Rh2In (space group Pnma, No. 62)
functional: r2SCAN
energy above the hull (EAH): 98 meV atom⁻¹
cohesive energy of the solid: 4.67 eV atom⁻¹
N(EF): 0.93 per eV per atom
γ_band: 6.57 mJ/(mol K²)
crystallographic density Dx: 11.35 g/cm^3

MnTi2S4 (space group R3m, No. 160)
functional: r2SCAN
energy above the hull (EAH): 39 meV atom⁻¹
cohesive energy of the solid: 4.94 eV atom⁻¹
N(EF): 0.27 per eV per atom
γ_band: 4.41 mJ/(mol K²)
crystallographic density Dx: 3.45 g/cm^3

Mg5NiPd6 (space group Immm, No. 71)
functional: r2SCAN
energy above the hull (EAH): 39 meV atom⁻¹
cohesive energy of the solid: 3.74 eV atom⁻¹
N(EF): 0.41 per eV per atom
γ_band: 11.6 mJ/(mol K²)
crystallographic density Dx: 7.51 g/cm^3

BaMgRhIn3 (space group Pmma, No. 51)
functional: r2SCAN
energy above the hull (EAH): 42 meV atom⁻¹
cohesive energy of the solid: 3.27 eV atom⁻¹
N(EF): 0.58 per eV per atom
γ_band: 8.16 mJ/(mol K²)
crystallographic density Dx: 6.70 g/cm^3

Cr5Al (space group Cmmm, No. 65)
functional: r2SCAN
energy above the hull (EAH): 19 meV atom⁻¹
cohesive energy of the solid: 3.58 eV atom⁻¹
N(EF): 0.015 per eV per atom
γ_band: 0.24 mJ/(mol K²)
crystallographic density Dx: 5.97 g/cm^3

MgPtP (space group Pmc2_1, No. 26)
functional: r2SCAN
energy above the hull (EAH): 54 meV atom⁻¹
cohesive energy of the solid: 4.39 eV atom⁻¹
N(EF): 0.17 per eV per atom
γ_band: 1.20 mJ/(mol K²)
crystallographic density Dx: 8.14 g/cm^3
energy of formation including the spin-orbit interaction: -0.780 eV atom⁻¹

NbPdAs2 (space group Pnma, No. 62)
functional: r2SCAN
energy above the hull (EAH): 0.0 meV atom⁻¹
cohesive energy of the solid: 4.65 eV atom⁻¹
N(EF): 0.28 per eV per atom
γ_band: 2.64 mJ/(mol K²)
crystallographic density Dx: 8.65 g/cm^3

NdRu2Ge2 (space group I4/mmm)
functional: r2SCAN
energy above the hull (EAH): 0.0 meV atom⁻¹
N(EF): 0.41 per eV per atom
γ_band: 4.85 mJ/(mol K²)
crystallographic density Dx: 8.93 g/cm^3

La2MgRh4As3 (space group P-4m2, No. 115)
functional: r2SCAN
energy above the hull (EAH): 41 meV atom⁻¹
cohesive energy of the solid: 5.00 eV atom⁻¹
N(EF): 0.43 per eV per atom
γ_band: 10.1 mJ/(mol K²)
crystallographic density Dx: 8.35 g/cm^3

La2CoGa10 (space group I4/mmm, No. 139)
functional: r2SCAN
energy above the hull (EAH): 0.0 meV atom⁻¹
cohesive energy of the solid: 3.65 eV atom⁻¹
N(EF): 0.28 per eV per atom
γ_band: 8.5 mJ/(mol K²)
crystallographic density Dx: 7.00 g/cm^3

FeNiRh4Ga2 (space group P4/mmm, No. 123)
functional: r2SCAN
energy above the hull (EAH): 0.0 meV atom⁻¹
cohesive energy of the solid: 5.08 eV atom⁻¹
N(EF): 0.64 per eV per atom
γ_band: 12.00 mJ/(mol K²)
crystallographic density Dx: 10.48 g/cm^3

Ca2Ir3Al9 (space group C2/c)
functional: r2SCAN
energy above the hull (EAH): 0.0 meV atom⁻¹
cohesive energy of the solid: 4.94 eV atom⁻¹
N(EF): 0.34 per eV per atom
γ_band: 11.1 mJ/(mol K²)
crystallographic density Dx: 6.33 g/cm^3
energy of formation including the spin-orbit interaction: -0.797 eV atom⁻¹